Q: What does HSE06 with independent particles, at long wavelengths give for rhombohedral RhN3O9 (#167) (wavelength: 589)?
A: The long-wavelength refractive index (HSE06-IPA) is 1.68 and the static birefringence Δn (HSE06, IPA) is 0.235.

Task: estimate the HSE06 with independent particles, at long wavelengths result for calcite-type FeBO3 (wavelength: 193).
Answer: long-wavelength refractive index (HSE06-IPA) 1.99 and static birefringence Δn (HSE06, IPA) 0.050
As measured, it has a refractive index of 2.1 (calcite type, single crystal, at 525 nm).

Q: What does HSE06 with independent particles, at long wavelengths give for InP (wavelength: 1550)?
A: The long-wavelength refractive index (HSE06-IPA) is 2.89 and the static birefringence Δn (HSE06, IPA) is 0.000.
In experiments on it, the refractive index is 3.41 (at the band-gap energy).